Simulation summary

Task: estimate the r2SCAN meta-GGA result for the (210) surface of TiCo2Be (Fm-3m) (no spin).
Answer: surface energy σ 3.11 J/m^2

Q: What does r2SCAN meta-GGA give for Zr₂Nb (P4/nmm)?
A: The mean Bader basin volume V_Bader of Zr is 21.9 Å^3 and the mean Bader basin volume V_Bader of Nb is 20.7 Å^3.

Q: What does r2SCAN meta-GGA give for LaNi2Zn3 (P6/mmm)?
A: The shortest Ni–Zn distance is 2.52 Å and the shortest La–Ni distance is 3.04 Å.

Task: estimate the r2SCAN+rVV10 result for Ti₃Te₅ (P-1).
Answer: net magnetic moment μ 0.14 Bohr magnetons per atom

Task: estimate the r2SCAN meta-GGA result for V₆Mn₅Si (Immm).
Answer: net magnetic moment μ 0.06 Bohr magnetons per atom

Task: estimate the sX-LDA result for an ultrathin sheet of Mg₂Al₂S₃Te₂ (P-3m1) (2-layer stack).
Answer: E_vac − E_VBM 5.84 eV

Q: What does r2SCAN meta-GGA give for La36WMo5O72 (P-1)?
A: The calculated density is 6.20 g/cm3, the energy relative to competing phases is 7 meV atom⁻¹ and the cohesive energy of the solid is 6.80 eV per atom.

Task: estimate the r2SCAN shifted to the HSE06 gap result for AcPaSi2O8 (I-4m2).
Answer: lowest photon energy with direct absorption coefficient α_dir ≥ 1 μm⁻¹ 4.33 eV, computed absorption onset relative to the band gap 0.05 eV, lowest photon energy with direct absorption coefficient α_dir ≥ 10 μm⁻¹ 4.46 eV, α at 589 nm (direct transitions only) 0.00 per μm and photovoltaic efficiency limit of a 0.5 μm film from direct optical transitions 0.0 %

Q: What does r2SCAN with HSE06 band edges give for a Bi-on-Ag antisite (Bi(Ag)) in rhombohedral silver bismuth selenide (R-3m) (remark: further charges may be stable)?
A: The (+/2+) thermodynamic transition level above the valence band edge is 0.72 eV, the (+/2+) thermodynamic transition level below the conduction band edge is 0.00 eV, the (0/+) thermodynamic transition level above the valence band edge is 0.72 eV and the (0/+) thermodynamic transition level below the conduction band edge is 0.00 eV.

Q: What does r2SCAN meta-GGA give for Ru₂VIn (P4/mmm)?
A: The G is 91.5 GPa, the modulus of elasticity is 241 GPa, the lateral contraction ratio ν is 0.32, the calculated density is 10.3 g/cm3, the hydrostatic bulk modulus is 215 GPa and the universal anisotropy index A^U is 0.26.

Q: What does r2SCAN meta-GGA give for Fe-B-Zr amorphous alloy (18 at.% B and 14 at.% Zr, balance Fe) (remark: a learned potential made the glass)?
A: The mass density (ρ) is 7.215 g/cm3 and the formation energy E_f is -0.027 eV per atom.

Q: What does r2SCAN with HSE06 band edges give for substitutional Cl on the S site (Cl(S)) in α-yttrium fluorosulfide (P4/nmm) (remark: further charges may be stable)?
A: The (0/+) thermodynamic transition level above the valence band edge is 2.26 eV and the (0/+) thermodynamic transition level below the conduction band edge is 0.02 eV.